First-principles data

formula, symmetry, system, functional, result, experiment
antifluorite Mg2Sn, Fm-3m, -, PBEsol, lattice parameter a 6.743 Å; mass per unit volume 3.625 g cm⁻³; average nearest-neighbor distance ⟨d_NN⟩ 2.920 Å; average distance from Sn to its 8 nearest neighbors 2.920 Å, "a = 6.777 Å (fluorite type (C1)), density 3.53 g/cm³ (298 K)"
low quartz (SiO2), -, +2.4% uniaxial strain along [0001], PBEsol, "wavenumber of the lowest-lying optical phonon at the Brillouin zone centre (negative if imaginary) 115.5 cm-1; mean κ_lat (T = 300 K) 4.198 W/mK; κ_L perpendicular to c at room temperature 3.404 W/mK; c-axis lattice thermal conductivity at room temperature 5.785 W/mK; isotopically pure lattice thermal conductivity κ_pure at room temperature, averaged over x, y and z 4.206 W/mK", "unstrained SiO2 (quartz, P3121): thermal conductivity 7.69 W/(m K) (average over directions), thermal conductivity 5.96 W/(m K) (in the basal plane, 323 K), thermal conductivity 0.104 W/(cm K) (single crystal, along c, 300 K, recommended values, high purity)"
KPtO3, Pm-3m, -, r²SCAN, magnetic moment 0.34 μ_B/atom, -
WReB, C2/m, -, r²SCAN, elastic shear modulus 156 GPa; tensile modulus 408 GPa, -